compound	symmetry	system	method	result
Mg3Rh2	P4/mbm	-	r²SCAN	average Bader volume of Mg 6.2 Å^3; average Bader volume of Rh 32.4 Å^3
Cd3MoN4	No. 31	-	PET-OMat-S (machine-learned potential)	VRH shear modulus G 36.71 GPa; isotropic Young's modulus in the Voigt–Reuss–Hill (VRH) scheme 99.08 GPa; Voigt-Reuss-Hill Poisson ratio ν_VRH 0.349; isotropic aggregate VP 4.954 km/s; shear sound speed (polycrystalline) 2.383 km/s; θD from elastic constants 318.5 K
Ca6Ni5O15	P21	at 600 K	r2SCAN+U	lattice thermal conductivity κL in the a direction 2.4 W/m-K; b-direction phonon thermal conductivity kph 1.6 W/m-K; phonon thermal conductivity parallel to c 2.8 W/m-K
Zn3WN4	Pmn21	interstitial W	HSE	(+3/+2) CTL above the VBM 1.69 eV; (+3/+2) CTL below the CBM 2.16 eV; (+2/+1) CTL above the VBM 2.15 eV; (+2/+1) CTL below the CBM 1.69 eV; (+1/0) CTL above the VBM 2.71 eV; (+1/0) CTL below the CBM 1.13 eV